Crystal & Symmetry & Method & Result \\
\hline
Ni$_{6}$GaSi & Fm$\bar{3}$m, #225 & r2SCAN meta-GGA & unit cell volume (32 atoms) 343.0 Å³; volume per atom 10.72 Å³ \\
CaScGe$_{2}$ & Amm2, #38 & r2SCAN meta-GGA & unit cell volume (Z = 2) 172.6 Å³; volume per atom 21.58 Å³ \\
Ca$_{8}$CoNi$_{3}$ & Pm, #6 & PET-OMat-S (machine-learned potential) & unit cell volume (Z = 1) 345.6 Å³; volume per atom 28.80 Å³ \\
Sc$_{3}$Sn$_{2}$N$_{4}$ & R$\bar{3}$m, #166 & PET-OMAD-S (machine-learned potential) & unit cell volume (hexagonal axes, 27 atoms) 420.2 Å³ \\
LaGdAc$_{2}$O$_{6}$ & C2/m, #12 & r2SCAN meta-GGA & unit cell volume 676.4 Å³; number of atoms in the cell 40; volume per atom 16.91 Å³ \\
YHfAu$_{6}$ & P4mm, #99 & r2SCAN meta-GGA & unit cell volume (8 atoms) 153.1 Å³ \\
TlPbCo2GeO4(PO4) & P21 & r2SCAN+U & unit cell volume (28 atoms) 426.4 Å³ \\
Li$_{3}$Ni$_{2}$Si$_{2}$ & R$\bar{3}$m, #166 & r2SCAN meta-GGA & unit cell volume (hexagonal axes) 247.2 Å³; number of atoms in the cell 21; volume per atom 11.77 Å³ \\